| formula | symmetry | theory | spectral width of the indefinite-permittivity range [eV] | average imaginary part of the interband relative permittivity (800–2500 nm) |
|---|---|---|---|---|
| Ag1 As2 Cu1 Se4 | Fmm2 | r2SCAN+rVV10 | 0.00 | 59 |